Q: What does r2SCAN+rVV10 with HSE06 band edges give for the Ga(010)/LiTaO3(10−10) (lithium niobate type) interface?
A: The n-type Schottky barrier height is 1.22 eV.